{"compound": "CuPdCo2O4", "space_group": "P2/m", "method": "GGA-PBEsol", "remark": "doubtful: two programs disagree under PBEsol", "imaginary refractive index (193 nm)": 1.894}